{"formula": "Co6Zn2CN", "sg": "P4/mmm", "xc": "r²SCAN + SOC", "magnetic hardness parameter κ": 0.28, "spin-only saturation magnetization μ₀M_s [T]": 0.73}
{"formula": "VMn3Ru4", "sg": "Pmmm", "xc": "r²SCAN + SOC", "magnetic hardness parameter κ": 0.36, "BH_max limit [kJ/m³]": 191, "spin-only saturation magnetization μ₀M_s [T]": 1.12}